Calculated properties

- rock-salt tungsten carbide: r²SCAN unit cell volume 83.12 Å³, number of atoms in the cell 8
- AgInGeS3 (Cmcm, No. 63): r²SCAN unit cell volume (24 atoms) 521.5 Å³
- BaInCr2O8 (P-3, No. 147): r²SCAN+U unit cell volume 183.7 Å³, number of formula units Z 1, volume per atom 15.31 Å³
- KZn4P3 (R-3m, No. 166): r²SCAN unit cell volume (hexagonal axes, 24 atoms) 478.1 Å³, volume per atom 19.92 Å³
- Na4AuBr3 (Cmmm, No. 65): HSE06 unit cell volume (Z = 2) 436.0 Å³, volume per atom 27.25 Å³
- AgCoI4 (I-4, No. 82): r²SCAN+U+rVV10 unit cell volume (Z = 2) 423.0 Å³
- Sn2GeSiN4 (Pma2, No. 28): PBE unit cell volume 218.2 Å³, number of formula units Z 2, volume per atom 13.64 Å³
- Ga4NP2Sb (Pmm2, No. 25): r²SCAN+D3(BJ)+SOC unit cell volume 154.0 Å³, number of formula units Z 1, volume per atom 19.25 Å³
- Ba2Pd4As2BiSb (Cmcm): PBEsol (remark: doubtful: it relaxed to a cell whose proportions differ from the given one's by over 8%) unit cell volume (Z = 4) 906.1 Å³
- Ga3AlB2N6 (Amm2, No. 38): rev-vdW-DF2 unit cell volume 302.7 Å³, number of formula units Z 2, volume per atom 12.61 Å³
- gallium(III) sulfide (Cmc21, No. 36): LDA unit cell volume 385.7 Å³, number of formula units Z 4
- TaZn2 (P63/mmc, No. 194): PBE unit cell volume (Z = 4) 179.7 Å³, volume per atom 14.98 Å³
- Hf4Mn2Fe3Co3 (P-1, No. 2): PBEsol unit cell volume 160.2 Å³, number of atoms in the cell 12
- CoPtGeSi (P4mm, No. 99): PBE unit cell volume (4 atoms) 56.01 Å³
- TiNi5Cu2 (I4/mmm, No. 139): MACE-MPA-0 (machine-learned potential) unit cell volume 187.0 Å³, number of formula units Z 2, volume per atom 11.69 Å³
- LaAs2 (I41/amd): r²SCAN unit cell volume 595.4 Å³, number of formula units Z 8